First-principles data

RPBE run on In1 Lu3 Ru2 (Cmcm), (0 1 0) facet (remark: on (010), next to Lu and Ru) finished: RPBE activation energy for N2 dissociation from the gas phase = 0.74 eV
RPBE run on Nd1 Ru2 Si1 (Cmcm), (0 1 0) facet (remark: on the Nd side of (010), next to Nd and Ru) finished: RPBE activation energy for N2 dissociation from the gas phase = 0.37 eV, activation barrier E_a for N2(ads) dissociation calculated with the RPBE functional = 0.97 eV, RPBE transition-state energy for N2 dissociation = 0.37 eV, DFT-RPBE energy of side-by-side N2 dissociation products = -0.66 eV
RPBE run on Sc2Co3Si (P63/mmc), (10-12) surface (remark: on (10−12), next to Co and Sc) finished: RPBE activation energy for N2 dissociation from the gas phase = 0.01 eV, DFT-RPBE energy of side-by-side N2 dissociation products = -1.02 eV